r²SCAN+rVV10 gives BaGa2As2 (P21/c) (at 300 K) a frequency below which heat is carried (50%) of 34 cm-1 and a frequency below which heat is carried (90%) of 83 cm-1. DFT (r2SCAN) gives tetragonal Nb5 Pt2 Ta1 (P-4m2, no. 115) a states at Fermi level with spin-orbit coupling of 1.13 per eV per atom and a cohesive energy with spin-orbit coupling of 6.67 eV/atom.